First-principles data

HSE predicts that a random alloy of CaV0.5Cr1.5O4 in P21/c has a theoretical electronic band gap of 2.92 eV. r2SCAN+D4 gives orthorhombic Mg2CdZnSe4 in Amm2, #38 a theoretical electronic band gap of 2.14 eV. HSE gives MgV3(SO4)6 in P1 a theoretical electronic band gap of 1.89 eV. HSE gives Mn2Al2HfON4 in R-3m a theoretical electronic band gap of 2.19 eV.